First-principles data

compound & symmetry & case & theory & remark & result \\
\hline
MgZn$_2$SeTe$_2$ & P3m1 & uniaxial strain ε = +3.6% along [0001] & DFT (r2SCAN) & - & ΔE vs. the undeformed cell 8.543 meV atom⁻¹; axial stress under uniaxial loading (tensile positive) 2.760 GPa \\
ZrRuGe & Ima2 & - & DFT (r2SCAN) & - & bulk modulus B$_0$ 193 GPa \\
Ir2InB & Imm2 & - & DFT (r2SCAN) & - & electronic DOS at the Fermi energy 0.33 per eV per atom \\
NaLi$_2$GdBi$_2$ & P-3m1 & - & DFT (r2SCAN) & - & magnetization M 0.00 μ_B/atom \\
MgNb$_3$Ir$_2$NiIn$_2$ & Amm2 & in the unit cell of MgZr$_3$Ir$_2$NiIn$_2$ & r2SCAN+rVV10 & - & average DOS within approximately ±0.2 eV of the Fermi level 0.651 states/eV per atom \\
C$_6$H$_4$BF$_3$N$_2$Se & P-1 & - & r2SCAN+rVV10 & - & K/G 2.01; P-wave velocity V$_P$ 3.35 km s⁻¹; transverse speed of sound 1.83 km s⁻¹; average elastic wave velocity v$_m$ 2.04 km s⁻¹; Θ$_D$ 271 K; amorphous limit of the lattice thermal conductivity 0.78 W/mK \\
Mg$_2$Ag$_2$Ga$_2$SeS$_5$ & P1 & - & r2SCAN+D3(BJ) & - & mixing energy relative to MgAgGaSe$_3$ and MgAgGaS$_3$ in the Cm structure -4.562 meV atom⁻¹ \\
MgZnSn2As4 & I-4 & holes & HSE06 + spin-orbit coupling & - & Seebeck coefficient α for a doping density of 1e+18/cm³ at 900 K 620 uV/K; Seebeck coefficient α for a doping density of 1e+19/cm³ at 900 K 439 uV/K; Seebeck coefficient α for a doping density of 1e+20/cm³ at 900 K 252 uV/K; Seebeck coefficient α for a doping density of 1e+21/cm³ at 900 K 110 uV/K \\
Mg$_3$Hf$_2$TiIr$_3$Al$_3$ & Imm2 & +1.5% biaxial strain parallel to (001), zero out-of-plane strain & rev-vdW-DF2 & - & theoretical band gap 0.85 eV \\
Y$_6$PtSe$_3$S$_2$ & C2/m & - & DFT (r2SCAN) & - & DOS at the Fermi level (SOC included) 0.40 per eV per atom \\
(40-41) Mg$_3$Ni$_3$Al$_2$ surface & R-3m & non-spin-polarized & DFT (r2SCAN) & - & surface formation energy 1.49 J/m² \\
CuHgSeBr & Pmma & Va$_\text{Cu}$ center & DD-RSH-CAM & further charges may be stable & (0/-) thermodynamic transition level above the valence band edge 1.13 eV; (0/-) thermodynamic transition level below the conduction band edge 1.42 eV \\